Computed values

## BiCuZr (P4/nmm, no. 129)
rev-vdW-DF2 results
volume of the conventional unit cell (6 atoms): 129.7 Å³

## Ga8Sn (I4/mmm)
LDA results
volume of the conventional unit cell (18 atoms): 332.8 Å³

## BaMgAu2Sn (F222)
SG4 results
volume of the conventional unit cell: 495.1 Å³
number of atoms in the cell: 20

## Mn2Fe3Ge (P63/mmc)
r2SCAN results
volume of the conventional unit cell (12 atoms): 158.9 Å³

## ordered Sc0.5In0.5N (P4/mmm, no. 123)
PBE results
volume of the conventional unit cell: 49.60 Å³
number of atoms in the cell: 4
volume per atom: 12.40 Å³

## Be3Ag4Li2Ge3S12 (Pc, no. 7)
HSE06 results
volume of the conventional unit cell (Z = 2): 937.0 Å³

## Al4NiCoRu2 (Immm, no. 71)
r2SCAN results
volume of the conventional unit cell (32 atoms): 397.3 Å³

## SnGe6C (P3m1, no. 156)
r2SCAN results
volume of the conventional unit cell (8 atoms): 168.9 Å³